Computed values

Formula; Space group; Case; Method; Median lifetime of phonons carrying heat along the best-conducting direction [ps]
AgSO₄; P1̄; calculated at 300 K; r²SCAN; 5.0